First-principles data

1. Fe$_{3}$Co$_{6}$NiGa$_{2}$ [#164]: DFT (r2SCAN) net moment 18.07 μB per formula unit
2. Mo$_{3}$CH$_{3}$ [#156]: DFT (r2SCAN) net moment 0.00 μB per formula unit